Calculated properties

We ran r2SCAN+U shifted to the HSE06 gap on rhombohedral Bi$_{2}$NiGeO$_{6}$ (space group R3, #146) and found that its refractive index at 589 nm (across c) is 2.42 and its refractive index at 589 nm (along c) is 2.37.